GdIr2B2 (space group Fddd) by r2SCAN meta-GGA => volume of the conventional unit cell 587.6 Å³, number of formula units Z 8, volume per atom 14.69 Å³